Within r2SCAN+U, ScFeCu2O4 [P-3m1] is found to have a nearest neighbours (Cu–O) of 1.82 Å, a nearest neighbours (Fe–O) of 2.06 Å and a nearest neighbours (Sc–O) of 2.09 Å.